Calculated properties

r²SCAN+rVV10 run on RbSbF6 [R-3] finished: magnetic moment = 0.00 μB/atom
r²SCAN run on KTlI2 [I4/mmm] finished: magnetic moment = 0.00 μB/atom
r²SCAN+rVV10 run on orthorhombic AgBiFr2 [Cmcm] finished: magnetic moment = 0.00 μB/atom
r²SCAN run on orthorhombic AgKTe [Cmme] finished: magnetic moment = 0.00 μB/atom
GGA-PBE run on NbPdSi [Pnma] finished: magnetic moment = 0.00 μB/atom
r²SCAN run on cubic KMgSb [F-43m] finished: magnetic moment = 0.00 μB/atom
GGA-PBE run on tetragonal Ca12La [I4/m] finished: magnetic moment = 0.00 μB/atom
r²SCAN run on CuTcO4 [P-43m] finished: magnetic moment = 0.00 μB/atom
r²SCAN+rVV10 run on orthorhombic As2K2Pt [Cmcm] finished: magnetic moment = 0.00 μB/atom
r²SCAN run on trigonal sodium scandium tetrafluoride [P3] finished: magnetic moment = 0.00 μB/atom
r²SCAN+D4 run on PSBr7 [C2/m] finished: magnetic moment = 0.00 μB/atom
r²SCAN+D4 run on triclinic BrH2IO2 [P1] finished: magnetic moment = 0.00 μB/atom
r²SCAN+rVV10 run on Ta2WSe [P4/nmm] finished: magnetic moment = 0.00 μB/atom
HSE06+D3 run on orthorhombic BH2N [Amm2] finished: magnetic moment = 0.00 μB/atom
r²SCAN run on cubic perovskite strontium chromite [Pm-3m] finished: magnetic moment = 0.00 μB/atom
r²SCAN+rVV10 run on Zr2OSe3 [P-3m1] finished: magnetic moment = 0.00 μB/atom
r²SCAN run on tetragonal La2Sb3Te [P4mm] finished: magnetic moment = 0.00 μB/atom
r²SCAN run on monoclinic Cs3Ta2Te6 [Cm] finished: magnetic moment = 0.00 μB/atom
r²SCAN+rVV10 run on NaSc(SO4)2 [C2/m] finished: magnetic moment = 0.00 μB/atom
r²SCAN run on orthorhombic FeIrO8Sr4 [Cmmm] (remark: the magnetic order is undecided) finished: magnetic moment = 0.50 μB/atom
r²SCAN+rVV10 run on trigonal Cu2MnTe2 [P-3m1] finished: magnetic moment = 0.00 μB/atom
r²SCAN run on orthorhombic BCLu [Cmcm] finished: magnetic moment = 0.00 μB/atom
r²SCAN run on BaLu2Ge2O8 [R-3] finished: magnetic moment = 0.00 μB/atom
r²SCAN+rVV10 run on trigonal ClIZn [P3_1] finished: magnetic moment = 0.00 μB/atom
r²SCAN+rVV10 run on SbTeBr [Pnma] finished: magnetic moment = 0.00 μB/atom
r²SCAN run on tetragonal Ac2MgO6Th [P4/mmm] finished: magnetic moment = 0.00 μB/atom
HSE06+D3 run on rhombohedral AsCdNTh [R-3m] finished: magnetic moment = 0.00 μB/atom
r²SCAN run on InN [F-43m] finished: magnetic moment = 0.00 μB/atom
r²SCAN run on orthorhombic InPt2Th2 [Immm] finished: magnetic moment = 0.00 μB/atom
LDA run on tetragonal CrHfN2 [P4/mmm] finished: magnetic moment = 0.69 μB/atom
r²SCAN run on tetragonal BeO5Zn4 [I-4] finished: magnetic moment = 0.00 μB/atom
r²SCANh run on hexagonal NaS7SiY3 [P6_3] finished: magnetic moment = 0.00 μB/atom